Computed values

At the PET-OMat-S (machine-learned potential) level, Re6SnGeC2 (P4/mmm) shows a cell volume of 140.5 Å³ and a number of formula units Z of 1.
At the DFT (r2SCAN) level, La4ZnGaO (Cmcm) shows a cell volume (28 atoms) of 761.3 Å³ and a volume per atom of 27.19 Å³.
At the DFT (r2SCAN) level, BaRu2O6 (P-31m) shows a cell volume (Z = 1) of 134.4 Å³.
At the DFT (r2SCAN) level, TiVSi2 (Pmm2) shows a cell volume (4 atoms) of 55.43 Å³.
At the vdW-DF2 level, Mg2SSe (P-4m2) shows a cell volume of 104.9 Å³ and a number of formula units Z of 1.
According to DFT (PBEsol), TaMo (C2/m) has a cell volume of 196.5 Å³ and a number of atoms in the cell of 12.
At the DFT (PBE) level, glaserite-type K3YV2O8 shows a cell volume of 238.3 Å³ and a number of formula units Z of 1.
According to DFT (r2SCAN), B2 ScCu (Pm-3m) has a cell volume of 33.90 Å³ and a number of atoms in the cell of 2.
According to r2SCAN+D4, C9H3Cl2NO2S (C2/c) has a cell volume of 1873 Å³ and a number of atoms in the cell of 144.
At the r2SCAN+U level, SrAcCoO4 (Ama2) shows a cell volume of 384.4 Å³, a number of atoms in the cell of 28 and a volume per atom of 13.73 Å³.
According to PET-OMat-S (machine-learned potential), LaRuPbSi (P21/m) has a cell volume of 181.8 Å³, a number of atoms in the cell of 8 and a volume per atom of 22.73 Å³.
According to DFT (r2SCAN), Ca(N3)2 (I422) has a cell volume (Z = 2) of 184.2 Å³.
At the DFT (r2SCAN) level, Sc2GaSb (Cmcm) shows a cell volume of 365.4 Å³ and a number of formula units Z of 4.
At the DFT (LDA) level, BaMg4Ga2Si (P4/mmm) shows a cell volume (8 atoms) of 181.2 Å³.
At the PET-OMat-S+D3(BJ) (machine-learned potential) level, In4SbAs3 (P-43m) shows a cell volume of 241.5 Å³, a number of formula units Z of 1 and a volume per atom of 30.18 Å³.
At the HSE06+D3 level, Cs2AgGaF6 (R-3m) shows a cell volume (hexagonal axes) of 1071 Å³ and a number of atoms in the cell of 60.